DFT results

BiPd2Sm (#225), compare: mixture by PBEsol against the same mixture => formation energy with respect to competing phases (PBEsol) 85 meV per atom